DFT results

We ran r2SCAN on a dilute Sb solute in Eu2Mn5Al12 in R-3m (remark: it replaces Al; with a chemical potential of -0.16 eV for the replaced atom) and found that its heat of solution from its element is 0.44 eV. We ran r2SCAN on a dilute O solute on B's site in ScNbB4 in Immm (remark: with a chemical potential of -1.15 eV for the replaced atom) and found that its heat of solution from its element is 0.48 eV. We ran r2SCAN on Ni at infinite dilution in Co₃Ru in P6̄m2, hexagonal (remark: it replaces Ru; with a chemical potential of 0.0 eV for the replaced atom) and found that its heat of solution from its element is -0.51 eV. We ran r2SCAN on a dilute As solute in Hf2Si in I4/mcm (remark: it replaces Si; with a chemical potential of -2.37 eV for the replaced atom) and found that its heat of solution from its element is -2.83 eV. We ran r2SCAN on Zn at infinite dilution in Mn₃IrGe in P2₁3, cubic (remark: it replaces Mn; with a chemical potential of -0.2 eV for the replaced atom) and found that its heat of solution from its element is 0.00 eV. When Si at infinite dilution in Ti₂AlN MAX phase is calculated with r2SCAN (remark: it replaces Al; with a chemical potential of -0.78 eV for the replaced atom), the heat of solution from its element is -0.88 eV. We ran r2SCAN on Pd at infinite dilution in rutile iridium(IV) oxide (remark: it replaces Ir; with a chemical potential of -0.65 eV for the replaced atom) and found that its heat of solution from its element is 0.86 eV. When a dilute V solute in W3Fe3N in Fd-3m is calculated with r2SCAN (remark: it replaces W; with a chemical potential of 0.0 eV for the replaced atom), the heat of solution from its element is -0.90 eV. We ran r2SCAN on Mn at infinite dilution in ω-zirconium in P6/mmm, hexagonal (remark: it replaces Zr) and found that its heat of solution from its element is 0.43 eV, its heat of solution at saturation is 0.69 eV, its change of volume is -5.9 Å³ per solute atom and its solute moment is 4.0 μB. When Au at infinite dilution in CrB-type vanadium monoboride is calculated with r2SCAN (remark: it replaces V; with a chemical potential of -1.21 eV for the replaced atom), the heat of solution from its element is 3.71 eV. When a dilute Ni solute in hcp Hf in P63/mmc is calculated with r2SCAN (remark: it replaces Hf), the heat of solution from its element is 0.78 eV, the heat of solution at saturation is 1.78 eV and the change of volume is -12.8 Å³ per solute atom. We ran r2SCAN on a dilute Al solute in YSi2 in P6/mmm (remark: it replaces Si; with a chemical potential of 0.0 eV for the replaced atom) and found that its heat of solution from its element is -0.22 eV. We ran r2SCAN on In at infinite dilution in ZrCuSiAs in P4/nmm, tetragonal (remark: it replaces Si; with a chemical potential of 0.0 eV for the replaced atom) and found that its heat of solution from its element is 1.05 eV. When dilute C-site F in B1 tantalum(IV) carbide is calculated with r2SCAN (remark: with a chemical potential of -0.36 eV for the replaced atom), the heat of solution from its element is -1.95 eV. We ran r2SCAN on S at infinite dilution in SrPtIn in Pnma, orthorhombic (remark: it replaces Pt; with a chemical potential of -1.48 eV for the replaced atom) and found that its heat of solution from its element is -2.31 eV. We ran r2SCAN on Al at infinite dilution in CaF2-type cobalt disilicide (remark: it replaces Si; with a chemical potential of -0.25 eV for the replaced atom) and found that its heat of solution from its element is -0.04 eV. We ran r2SCAN on a dilute Te solute in Heusler Co2MnSi in Fm-3m (remark: it replaces Si; with a chemical potential of -1.51 eV for the replaced atom) and found that its heat of solution from its element is 1.03 eV. When Mn at infinite dilution in NiRhP in P4/nmm, tetragonal is calculated with r2SCAN (remark: it replaces Rh; with a chemical potential of -1.05 eV for the replaced atom), the heat of solution from its element is -0.28 eV. We ran r2SCAN on Si at infinite dilution in ZrNi₂Zn₂₀ in Fd3̄m, cubic (remark: it replaces Zn; with a chemical potential of -0.14 eV for the replaced atom) and found that its heat of solution from its element is 0.25 eV. When Cu at infinite dilution in SrMnBi₂ in I4/mmm, tetragonal is calculated with r2SCAN+rVV10 (remark: it replaces Mn; with a chemical potential of -0.19 eV for the replaced atom), the heat of solution from its element is 0.40 eV. When Ti at infinite dilution in α-moly disilicide is calculated with r2SCAN (remark: it replaces Mo; with a chemical potential of -1.41 eV for the replaced atom), the heat of solution from its element is -0.86 eV. When In at infinite dilution in β-divanadium nitride is calculated with r2SCAN (remark: it replaces V; with a chemical potential of -0.57 eV for the replaced atom), the heat of solution from its element is 3.58 eV. When Bi at infinite dilution in beta-molybdenum diboride is calculated with r2SCAN (remark: it replaces Mo; with a chemical potential of -1.35 eV for the replaced atom), the heat of solution from its element is 6.79 eV. We ran r2SCAN on a dilute Si solute in ThPtGa in P-62m (remark: it replaces Ga; with a chemical potential of -0.79 eV for the replaced atom) and found that its heat of solution from its element is -0.45 eV. We ran r2SCAN on Se at infinite dilution in beta-dimolybdenum nitride (remark: it replaces Mo; with a chemical potential of 0.0 eV for the replaced atom) and found that its heat of solution from its element is 1.47 eV. We ran r2SCAN on Zn at infinite dilution in fcc gold (remark: it replaces Au) and found that its heat of solution from its element is -0.47 eV, its heat of solution at saturation is 0.13 eV, its change of volume is -3.1 Å³ per solute atom and its strongest binding with a neighbouring vacancy is 0.02 eV. When a dilute Rh solute in CrNiP in Pnma is calculated with r2SCAN (remark: it replaces Cr; with a chemical potential of -0.87 eV for the replaced atom), the heat of solution from its element is -0.72 eV. When As at infinite dilution in D8m pentamolybdenum trisilicide is calculated with r2SCAN (remark: it replaces Si; with a chemical potential of -0.75 eV for the replaced atom), the heat of solution from its element is 0.18 eV. We ran r2SCAN on a dilute Se solute in Ag in Fm-3m (remark: it replaces Ag) and found that its heat of solution from its element is 0.08 eV, its heat of solution at saturation is 0.48 eV, its change of volume is 5.3 Å³ per solute atom and its strongest binding with a neighbouring vacancy is 0.27 eV.